Calculated properties

| Compound | Space group | System | experiment | Functional | Result |
|---|---|---|---|---|---|
| La₃Fe | P1̄ | - | - | r2SCAN | unscreened Drude plasma frequency ħω_p 2.22 eV; lowest of the three principal unscreened plasma energies 1.91 eV; first (lowest) plasmon energy 10.13 eV; plasmonic FOM (−Re ε/Im ε) at 633 nm 0.04; solar energy absorption of an opaque layer 42 %; daylight transmission at 10 nm thickness 21 % |
| Cs₄CaF₅ | I4/m | - | - | r2SCAN | average QTAIM atomic volume of Cs 43.8 Å^3; average QTAIM atomic volume of Ca 11.4 Å^3; average QTAIM atomic volume of F 17.6 Å^3 |
| bcc Fe | Im-3m | - | shear modulus 82 GPa (α bcc), Young's modulus 200 GPa (bcc, average) | r2SCAN | G 67 GPa; elastic modulus 177 GPa |
| Li₂ScPuO₆ | R3 | - | - | r2SCAN+U | occupation n_3d per Sc atom 1.1; scandium 3d band centre (filled states only, valence band top at zero) -2.55 eV; occupation n_6d per Pu atom 1.7; plutonium 6d band centre (filled states only, valence band top at zero) -3.37 eV; occupation n_5f per Pu atom 4.7; plutonium 5f band centre (filled states only, valence band top at zero) -1.89 eV |
| tetragonal HfO₂(001) on InGaP₂(001) [zincblende (100)] | - | - | - | r2SCAN+rVV10 with HSE06 band edges | Ev(film) - Ev(substrate) -4.18 eV; Ec(film) - Ec(substrate) 0.34 eV |
| NaUO₂(AsO₄) | P1̄ | - | - | r2SCAN | occupation n_4p per As atom 1.1; arsenic 4p band centre (filled states only, valence band top at zero) -4.67 eV; occupation n_2p per O atom 4.7; oxygen 2p band centre (filled states only, valence band top at zero) -2.27 eV |
| ordered W₀.₇₅Mo₀.₂₅S₁.₂₅Se₀.₇₅ | P3m1 | - | - | r2SCAN+D3(BJ) | volume 18.9 Å^3/atom |
| stillwellite-type barium borophosphate | - | - | - | HSE06 | theoretical minimum direct energy gap 7.53 eV; theoretical energy gap including spin-orbit interaction 7.53 eV |
| LaBi2O4Se | P4/mmm | - | - | r2SCAN | Drude plasma frequency 2.02 eV; Fermi-surface rms average of vF 3.96 ×10⁵ m/s; ρλ 52.8 ×10⁻¹⁶ Ω m²; lowest Drude plasma frequency 0.85 eV; ωp,max 2.41 eV; resistivity–mean free path product along the best axis 39.1 ×10⁻¹⁶ Ω m² |
| Cs₂RbAlCl₆ | Fm3̄m | - | - | r2SCAN | volume 31.9 Å^3/atom |
| Mg₆GaSn₅ | P2/m | - | - | r2SCAN | R(450 nm) 72 %; R(550 nm) 71 %; R(633 nm) 70 %; R(650 nm) 69 % |
| Sc₂ZrCu₃ | P4/mmm | - | - | r2SCAN | antiferromagnetic ordering temperature 149 K; mean-field ordering temperature 291 K; asymptotic Curie temperature 282 K; magnon bandwidth 344 meV; maximum spin wave speed c_max 7.3 km s⁻¹; velocity of the slowest spin waves 3.7 km s⁻¹ |
| BiAsSeTe₂ | P2/m | - | - | r2SCAN+D3(BJ) | highest Γ-point phonon frequency of the simulation cell 193.4 cm-1 |
| LiSi₂N₃ | Cmc2₁ | N self-interstitial (Nᵢ), Δμ at the growth limit of lowest defect ΔHf | - | r2SCAN with HSE06 band edges | formation energy at the VBM for charge state -3 17.23 eV |
| PbCuCoF₆ | C2/c | - | - | r2SCAN+U | abs(m_spin) on Cu (SOC) 0.77 μB; abs(m_spin) on Co (SOC) 2.62 μB |
| HfNiC | P6̄2m | - | - | PBEsol+DMFT | maximum long-time d-shell magnetic moment in the paramagnetic phase 0.038 μB; maximum instantaneous local moment of a d shell 1.044 μB; m*/m_band 1.133 |
| Cs₃NaMgSe₂I₂ | I4̄m2 | (118) facet | - | r2SCAN+rVV10 | surface energy γ 0.36 J/m² |
| Cmcm InI(010) on Pm-3m Ca3PN(100) | - | - | - | r2SCAN+rVV10 with HSE06 band edges | Ev(film) - Ev(substrate) -0.513 eV; Ec(film) - Ec(substrate) -0.716 eV |
| YPd₆Ga | P4/mmm | - | - | r2SCAN | elastic modulus c11 184 GPa; elastic modulus c12 136 GPa; elastic modulus c13 136 GPa; elastic modulus c33 190 GPa; elastic modulus c44 74.1 GPa; elastic modulus c66 64.0 GPa |
| Co6N | P-31m | - | - | TM | average DOS within approximately ±0.2 eV of the Fermi level 1.082 states/eV per atom; spin polarisation in the vicinity of the Fermi level -48.27 %; maximum local spin moment 1.504 μB |
| Cu2FeIrO4 | P-3m1 | - | - | r2SCAN+U | asymptotic Curie temperature -76 K |
| Na₄CoPd₃O₈ | C2/m | - | - | r2SCAN+U | E_above_hull 88 meV/atom; crystal density 5.42 g/cc |
| UZrRh₆ | P4/mmm | - | - | r2SCAN | Drude plasma frequency 4.61 eV; Fermi-surface rms average of vF 4.45 ×10⁵ m/s; ρλ 10.7 ×10⁻¹⁶ Ω m²; lowest Drude plasma frequency 4.36 eV; ωp,max 4.73 eV; resistivity–mean free path product along the best axis 10.3 ×10⁻¹⁶ Ω m² |
| Rb₄ThPu₃Se₈ | R3̄m | - | - | r2SCAN+rVV10 | abs(m_spin) on Pu (SOC) 4.86 μB; net spin magnetic moment including spin–orbit interaction 15.55 μB per formula unit |